rhombohedral Sn3Bi2Te6 (space group R-3m), (0001)-oriented surface, Te termination above Bi by r2SCAN+rVV10 → cleavage energy 19.3 meV/Å², tensile surface stress averaged over directions 0.1 N/m